Calculated properties

[r²SCAN] (111) cubic PdGa2 surface [Fm-3m]: surface energy σ = 0.95 J m-2
[r²SCAN] Ca3Bi4 [Fdd2], (101) surface: surface energy σ = 0.47 J m-2